| Crystal | Symmetry | Functional | Remark | Top optical phonon [cm⁻¹] |
|---|---|---|---|---|
| Ga3InTe3Se | P3m1, #156 | rVV10 | without LO-TO splitting | 265 |